First-principles data

At the r2SCAN+rVV10 level, TlIn₂UCl₈ in No. 10 shows an in-plane effective mass of holes of 5.4 m0, a m*_DOS,h of 7.5 m0, an effective density of states at the valence band edge at 300 K of 5.1e+20 cm⁻³, an energy separation to the next valence band of the same spin of 0.19 eV and a separation of the valence-band edges of the two spin channels of 0.00 eV.